Simulation summary

Task: estimate the HISS+SOC result for W3MoS6Se2 (space group Imm2).
Answer: calculated maximum bandgap in the neighbourhood of the Fermi energy 1.149 eV and calculated gap between the highest occupied and lowest unoccupied levels 1.149 eV

Q: What does HSE06+D3(BJ) give for a neutral P interstitial in AlPS4 (space group C2/m) (48-atom cell)?
A: The calculated maximum bandgap in the neighbourhood of the Fermi energy is 1.396 eV, the calculated gap between the highest occupied and lowest unoccupied levels is 1.396 eV and the net μ_spin per cell is 1 μ_B.

Q: What does r2SCAN+D3(BJ) give for CaZnHf2N4 (space group Cmcm)?
A: The calculated maximum bandgap in the neighbourhood of the Fermi energy is 0.957 eV and the calculated gap between the highest occupied and lowest unoccupied levels is 0.957 eV.

Task: estimate the HSE06 result for a neutral interstitial fluorine atom in Mg3CdZn2Se6 (space group Cm) (periodic cell with 36 atoms).
Answer: calculated maximum bandgap in the neighbourhood of the Fermi energy 2.542 eV and calculated gap between the highest occupied and lowest unoccupied levels 0.000 eV

Q: What does HSE06 give for Al substituting for Mg (site 1 of 3) in Mg3CdZn2S6 (space group Cm) (1 in 9)?
A: The calculated maximum bandgap in the neighbourhood of the Fermi energy is 3.115 eV and the calculated gap between the highest occupied and lowest unoccupied levels is 0.000 eV.

Q: What does HSE06 give for Pb3Sn2Se2Te3 (space group R3m)?
A: The calculated maximum bandgap in the neighbourhood of the Fermi energy is 0.605 eV and the calculated gap between the highest occupied and lowest unoccupied levels is 0.605 eV.

Task: estimate the r2SCAN+D3(BJ)-ATM result for neutral antisite thallium on the tantalum sublattice in Fr2TlTaO4 (space group Imm2) (periodic cell with 32 atoms).
Answer: calculated maximum bandgap in the neighbourhood of the Fermi energy 1.806 eV and calculated gap between the highest occupied and lowest unoccupied levels 0.257 eV

Q: What does B1WC give for a neutral C vacancy (site 1 of 3) in GeSi2C2Sn (space group P1) (24-atom cell) (remark: doubtful)?
A: The calculated maximum bandgap in the neighbourhood of the Fermi energy is 0.313 eV and the calculated gap between the highest occupied and lowest unoccupied levels is 0.313 eV.

Task: estimate the HSE06 result for substitutional sulfur on the nitrogen site in SrHN (space group Cmcm) (1 out of 16).
Answer: calculated maximum bandgap in the neighbourhood of the Fermi energy 1.635 eV, calculated gap between the highest occupied and lowest unoccupied levels 1.635 eV, net μ_spin per cell 1 μ_B and largest single-site spin moment (m_max) 0.317 μ_B

Task: estimate the MS1 result for CdIn5Al6N12 (space group Pmm2) (distant pair).
Answer: calculated maximum bandgap in the neighbourhood of the Fermi energy 0.846 eV and calculated gap between the highest occupied and lowest unoccupied levels 0.000 eV

Q: What does HSE06 give for substitutional tellurium on the phosphorus site in Zn2Si2PAs3 (space group C2) (1 out of 4) (remark: doubtful: the k-mesh, or the interpolation on it, may be too coarse)?
A: The calculated maximum bandgap in the neighbourhood of the Fermi energy is 1.634 eV.

Task: estimate the HSE06 result for substitutional phosphorus on the arsenic site (site 2 of 5) in BeAs2 (space group C2/c) (1 out of 16).
Answer: calculated maximum bandgap in the neighbourhood of the Fermi energy 1.069 eV and calculated gap between the highest occupied and lowest unoccupied levels 1.069 eV

Q: What does PBE0-1/3 give for ScAs3S6 (space group P2_1/m)?
A: The calculated maximum bandgap in the neighbourhood of the Fermi energy is 2.316 eV and the calculated gap between the highest occupied and lowest unoccupied levels is 2.316 eV.

Task: estimate the HISS result for Mn substituting for Ge in Cu2ZnGeTe4 (space group I-42m) (1 in 4) (remark: doubtful: the moment doesn't fit the electron count, so bands are partly filled on this k-mesh).
Answer: calculated maximum bandgap in the neighbourhood of the Fermi energy 0.270 eV, calculated gap between the highest occupied and lowest unoccupied levels 0.000 eV, net μ_spin per cell 3.75 μ_B and largest single-site spin moment (m_max) 4.562 μ_B

Task: estimate the HSE06 result for Sc3In2AlN6 (space group Pmm2).
Answer: calculated maximum bandgap in the neighbourhood of the Fermi energy 2.458 eV and calculated gap between the highest occupied and lowest unoccupied levels 2.458 eV

Q: What does HSE06 give for substitutional arsenic on the oxygen site (next to 1 V) in ZrV2O7 (space group Pa-3) (1 out of 28)?
A: The calculated maximum bandgap in the neighbourhood of the Fermi energy is 1.694 eV, the calculated gap between the highest occupied and lowest unoccupied levels is 1.694 eV, the net μ_spin per cell is 1 μ_B and the largest single-site spin moment (m_max) is 0.403 μ_B.
Experiment gives undoped ZrV2O7 (Pa-3) an optical gap of 2.05 eV (ceramic, 298 K, UV-vis absorption).

Q: What does HSE06 give for Cs4HCl2Br (space group P2/m)?
A: The calculated maximum bandgap in the neighbourhood of the Fermi energy is 4.227 eV and the calculated gap between the highest occupied and lowest unoccupied levels is 4.227 eV.

Q: What does M06-SX give for reidite (ZrSiO4) (space group I4_1/a)?
A: The calculated maximum bandgap in the neighbourhood of the Fermi energy is 6.671 eV and the calculated gap between the highest occupied and lowest unoccupied levels is 6.671 eV.
Experimentally, ZrSiO4 (body-centred tetragonal, I41/amd) has a band gap of 6.5 eV (approximate experimental value).

Q: What does HSE06 give for a neutral selenium vacancy (next to 2 Pt and 1 Te) in a sheet of PtTeSe4 (periodic cell with 36 atoms) (remark: doubtful)?
A: The calculated maximum bandgap in the neighbourhood of the Fermi energy is 0.525 eV.

Task: estimate the MN12-L result for substitutional arsenic on the silicon site (site 4 of 5) in Si4C (space group C2) (1 out of 32).
Answer: calculated maximum bandgap in the neighbourhood of the Fermi energy 0.758 eV and calculated gap between the highest occupied and lowest unoccupied levels 0.000 eV
Experiment gives Si0.8C0.2 (alloy, amorphous) a band gap of 2.0 eV (film, plasma-deposited from SiH4 and C2H4).

Task: estimate the r2SCAN+rVV10 result for a neutral S vacancy in GaS (space group Pnnm) (64-atom cell) (remark: doubtful: it relaxed to a cell whose proportions differ from the given one's by over 8%).
Answer: calculated maximum bandgap in the neighbourhood of the Fermi energy 1.627 eV and calculated gap between the highest occupied and lowest unoccupied levels 1.627 eV
As measured, undoped GaS (β) has a band gap of 2.5 eV (indirect).

Task: estimate the GW (G₀W₀@r2SCAN) result for WMo3Se6Te2 (space group Imm2).
Answer: calculated maximum bandgap in the neighbourhood of the Fermi energy 1.152 eV and calculated gap between the highest occupied and lowest unoccupied levels 1.152 eV

Q: What does DD-RSH-CAM give for α-Na2UO4?
A: The calculated maximum bandgap in the neighbourhood of the Fermi energy is 6.018 eV and the calculated gap between the highest occupied and lowest unoccupied levels is 6.018 eV.

Q: What does vdW-DF3-opt1 give for substitutional cesium on the rubidium site in Rb2Ag2ZrSe2Te2 (space group C2) (1 out of 8)?
A: The calculated maximum bandgap in the neighbourhood of the Fermi energy is 1.556 eV and the calculated gap between the highest occupied and lowest unoccupied levels is 1.556 eV.